DFT results

Compound; Space group; Method; Result
In5Ga2; #2; DFT-r2SCAN; "indium 5s occupation number per atom 1.2; In 5s-band center vs. EF (occupied states) -4.71 eV; indium 5p occupation number per atom 1.7; In 5p-band center vs. EF (occupied states) -3.52 eV; gallium 4s occupation number per atom 1.2; Ga 4s-band center vs. EF (occupied states) -5.87 eV"
LaAsSe; #62; r2SCAN+rVV10; "lanthanum 5d occupation number per atom 1.9; lanthanum 4f occupation number per atom 0.2; La 4f-band center vs. EF (occupied states) -1.59 eV; arsenic 4s occupation number per atom 1.7; As 4s-band center vs. EF (occupied states) -10.31 eV; arsenic 4p occupation number per atom 3.4"
TiTaMoCo; #216; DFT-r2SCAN; "cobalt 3d occupation number per atom 7.8; Co 3d-band center vs. EF (occupied states) -2.32 eV"
ordered Au3Ga0.5Al0.5; #139; DFT-r2SCAN; "aluminum 3p occupation number per atom 2.3; Al 3p-band center vs. EF (occupied states) -4.58 eV"
CaCoF4; #140; r2SCAN+U; "cobalt 3d occupation number per atom 7.1; normalized first moment of the occupied Co 3d projected density of states about the VBM -2.14 eV; fluorine 2p occupation number per atom 5.8; normalized first moment of the occupied F 2p projected density of states about the VBM -3.27 eV"
Ag4BrClF2; #59; DFT-r2SCAN; "fluorine 2p occupation number per atom 5.7; normalized first moment of the occupied F 2p projected density of states about the VBM -3.87 eV"
LaY2Pd; #62; DFT-r2SCAN; "lanthanum 5d occupation number per atom 2.3; La 5d-band center vs. EF (occupied states) -1.36 eV; lanthanum 4f occupation number per atom 0.1; La 4f-band center vs. EF (occupied states) -1.53 eV; yttrium 4d occupation number per atom 1.9; Y 4d-band center vs. EF (occupied states) -1.28 eV"
lanthanum trialuminide; #63; DFT-r2SCAN; "lanthanum 5d occupation number per atom 2.3; La 5d-band center vs. EF (occupied states) -2.12 eV; lanthanum 4f occupation number per atom 0.1; La 4f-band center vs. EF (occupied states) -1.70 eV; aluminum 3p occupation number per atom 2.1; Al 3p-band center vs. EF (occupied states) -3.01 eV"
PuSn2Sb; P4/mmm; r2SCAN+rVV10; "tin 5p occupation number per atom 2.3; Sn 5p-band center vs. EF (occupied states) -3.12 eV; antimony 5s occupation number per atom 1.5; Sb 5s-band center vs. EF (occupied states) -9.36 eV; antimony 5p occupation number per atom 3.1; Sb 5p-band center vs. EF (occupied states) -3.13 eV"
CsP2IO8; #12; DFT-r2SCAN; "oxygen 2p occupation number per atom 4.9; normalized first moment of the occupied O 2p projected density of states about the VBM -3.28 eV"
CsMnInBr4; P21/m; r2SCAN+U+rVV10; "indium 5p occupation number per atom 0.9; bromine 4p occupation number per atom 5.6; normalized first moment of the occupied Br 4p projected density of states about the VBM -2.30 eV"
Sn4PoSe3; Pm; r2SCAN+rVV10; "tin 5s occupation number per atom 1.8; normalized first moment of the occupied Sn 5s projected density of states about the VBM -6.35 eV; tin 5p occupation number per atom 1.9; polonium 6p occupation number per atom 4.2; normalized first moment of the occupied Po 6p projected density of states about the VBM -2.71 eV; selenium 4p occupation number per atom 4.5"